Calculated properties

We ran PBEsol on ZrTiV2Si2 [P4mm] and found that its volume of the conventional unit cell is 90.36 Å³ and its number of formula units Z is 1.